compound	symmetry	system	measured	functional	remark	result
F6KRb2Tm	C2/m, No. 12	-	-	r2SCAN	-	electron DOS effective mass 0.53 m_0; effective density of states in the conduction band at 300 K 9.8e+18 cm^-3; E_CB2 − E_CB1 2.38 eV; hole mass 17 m_0; density of states effective mass of holes 12 m_0; valence band effective density of states Nv at 300 K 1.1e+21 cm^-3
AuBaSrZn	Amm2, No. 38	-	-	r2SCAN	-	elastic constant C44 11.6 GPa; elastic constant C55 13.0 GPa; elastic constant C66 10.4 GPa
ordered Hf0.5Zr0.5O2	Pc, No. 7	yttrium-vacancy pair (Y_Hf–V_O), compositionally ordered alloy	-	HSE06	-	metastable E(-/2-) - E_VBM 5.37 eV; metastable E_CBM - E(-/2-) 0.21 eV; metastable E(2-/3-) - E_VBM 5.22 eV; metastable E_CBM - E(2-/3-) 0.37 eV
cobalt orthogermanate	R-3m, No. 166	T/K = 600	-	r2SCAN+U	-	frequency ω at which the normalized cumulative κL of 100 nm grains reaches 50% 109 1/cm; frequency ω at which the normalized cumulative κL of 100 nm grains reaches 90% 227 1/cm
Nb2Ni4Zn3	P-3m1, No. 164	-	-	r2SCAN	-	bulk resistivity times mean free path along the axis where the product is largest 13.7 ×10⁻¹⁶ Ω m²
phosphoryl nitride	P3_2, No. 145	-	-	r2SCAN	-	me* in the ab plane 2.1 m_0; c-axis electron effective mass 1.2 m_0
Cs2RbSb2Sn	Ibam, No. 72	-	-	r2SCAN+rVV10	-	perceptual lightness L* 63; color coordinate a* -5; colour coordinate b* -7; colour coordinate C* (CIELAB) 8
Cs5BaI6	C2/m	-	-	r2SCAN+rVV10	-	mean atomic volume 53.3 Å³ per atom
FeRh2Si	Cmcm, No. 63	-	-	r2SCAN	-	imaginary part of the interband dielectric function at 3 eV 16; imaginary part of the interband dielectric function at 5 eV 8.0
Im-3m Ta(110) on Fm-3m MgO(100), fit 2	-	-	-	r2SCAN+rVV10 with HSE06 band edges	this method failed a lab check: a barrier's change between two metals on one substrate	n-type Schottky barrier height 2.88 eV; p-type Schottky barrier height 3.82 eV
Cl6PuZn	P-31m, No. 162	-	-	r2SCAN+rVV10	-	c-axis electron effective mass 21 m_0
FeIn2Te3Se	P1	-	-	r2SCAN+rVV10	-	mean-field ordering temperature 39 K; Curie-Weiss temperature θCW -74 K; magnon band width 7.3 meV; maximum spin-wave velocity 6.2 km s⁻¹
FeAg2CuO4	P2/m	-	-	r2SCAN-L	-	net magnetic moment μ 0.24 μB/atom
In4La3Zn2	C2/m, No. 12	-	-	r2SCAN	-	compression modulus 58 GPa
Ba7Bi3S2	I4/mmm, No. 139	-	-	PBEsol	-	formation energy from the elements -1.22 eV/atom
CoFeGe4	I4/mcm, No. 140	-	-	r2SCAN	-	Fe 3d partial density of states at the Fermi level per eV per Fe atom 0.84; Co 3d partial density of states at the Fermi level per eV per Co atom 0.66; Ge 4s partial density of states at the Fermi level per eV per Ge atom 0.037; Ge 4p partial density of states at the Fermi level per eV per Ge atom 0.13
W (110) on RhSi (110)	-	-	-	r2SCAN+rVV10	-	interfacial work of separation 4.07 J/m^2; adhesion work (no more than twice the surface energy of the metal) 4.07 J/m^2; contact angle 88 deg; interface spacing 1.91 Å
HfNbTi	C2/m, No. 12	-	-	r2SCAN	-	perceptual lightness L* 78; color coordinate a* 0.00; colour coordinate b* 0.00; colour coordinate C* (CIELAB) 0.00
F6FrRu	R-3m, No. 166	-	-	r2SCAN	-	principal EFG component Vzz at the Fr site 6.33 ×10²¹ V/m²; ηQ(Fr) 0.00; principal EFG component Vzz at the Ru site -0.55 ×10²¹ V/m²; ηQ(Ru) 0.00; magnitude of the Ru quadrupole coupling constant 6.11 MHz; position of the highest-frequency peak in the ruthenium NQR spectrum 1.83 MHz
InLaS3Zn	Pnma, No. 62	T/K = 300	-	r2SCAN	-	100 × F_cubic/F_harmonic at classical thermal displacements 22; Γ_4ph as a percentage of Γ_total for heat-carrying phonons 22; percentage of lattice thermal conductivity from wave-like tunnelling 28
F15YZr3	P-1, No. 2	-	-	r2SCAN + SOC	-	r2SCAN+SOC band gap 6.55 eV
ordered AgGa0.5Al0.5O2	I-4, No. 82	-	-	r2SCAN	-	root mean square atomic displacement (O, ∥ c, 298 K) 0.114 Å; O RMS displacement ⊥ c at 298 K 0.101 Å
gillespite (BaFeO10Si4)	-	-	bulk modulus 62 GPa (gillespite I (tetragonal), single crystal, isothermal, static compression)	vdW-DF2, Reuss's bound, as under hydrostatic pressure	-	compression modulus 77 GPa
a-Al0.5P0.5O1.22N0.52 on a 4H-SiC substrate	-	-	-	r2SCAN with hybrid band edges	a learned potential made the glass	valence band offset (barrier for holes) 1.72 eV